According to GGA-PBEsol, Hf₅TiSi₄ (P4/m, No. 83) has a unit-cell volume of 172.2 Å³ and a number of formula units Z of 1.
At the PET-OMAD-S (machine-learned potential) level, AlBN₂ (R3m, No. 160) shows a unit-cell volume (hexagonal axes) of 98.45 Å³, a number of atoms in the cell of 12 and a volume per atom of 8.204 Å³.
At the CHGNet 0.3.0 (machine-learned potential) level, TaB (Fm-3m) shows a unit-cell volume (Z = 4) of 97.18 Å³.
At the PET-OMat-S+D3(BJ) (machine-learned potential) level, As₂SSe₂ (C2/m, No. 12) shows a unit-cell volume (10 atoms) of 218.0 Å³.
According to MS1, MgLa₂HfO₆ (C2/m, No. 12) has a unit-cell volume (Z = 2) of 262.2 Å³.
At the SevenNet-0 (machine-learned potential) level, InAsO₄ (Cmmm, No. 65) shows a unit-cell volume of 139.1 Å³ and a number of atoms in the cell of 12.
According to r2SCAN+rVV10, Sc₃PdAl₃Si₂ (P6̄2m, No. 189) has a unit-cell volume of 152.6 Å³ and a number of formula units Z of 1.
According to HSE, YGa₃N₄ (I4̄2m, No. 121) has a unit-cell volume of 205.5 Å³, a number of formula units Z of 2 and a volume per atom of 12.84 Å³.